Ag2 Mg4 Pd1 (space group R-3m) by DFT-r2SCAN => volume of the unit cell (hexagonal axes, 21 atoms) 401.5 Å³
In31SbN32 (space group Pm-3m) by r²SCANh => volume of the conventional unit cell 805.8 Å³, number of atoms in the cell 64